Calculated properties

crystal, space group, theory, plasma energy ħω_p [eV], "vF,rms [×10⁵ m/s]", ρ·λ [×10⁻¹⁶ Ω m²], "ħω_p,min [eV]", max. plasma freq. [eV], ρ0λ along the best axis [×10⁻¹⁶ Ω m²]
TmAu, "Cmcm, No. 63", r²SCAN, 4.13, 4.73, 14.7, 3.78, 4.39, 13.4